Pt8Si (space group I4/mmm) | DFT (r2SCAN) | NN Pt–Pt separation 2.68 Å | minimum Pt–Si interatomic distance 2.72 Å
PdGdKO₃ (space group C2/m) | r2SCAN shifted to the HSE06 gap | static refractive index n(0) 2.16 | ion-clamped dielectric constant 4.67 | refractive index at a wavelength of 589 nm 2.26 | long-wavelength refractive-index anisotropy 0.307 | 589 nm birefringence 0.403 | E_onset (direct absorption, α = 1/μm) 3.07 eV
GaCuPdSr (space group R3m) | DFT (r2SCAN) | minimum Pd–Ga interatomic distance 2.53 Å | minimum Cu–Ga interatomic distance 2.54 Å | minimum Sr–Cu interatomic distance 3.01 Å
ZnCaSrGe (space group F-43m) | DFT (r2SCAN) | L* value 80 | redness (a*) 4 | b* coordinate in CIELAB colour space 2 | colour coordinate C* (CIELAB) 4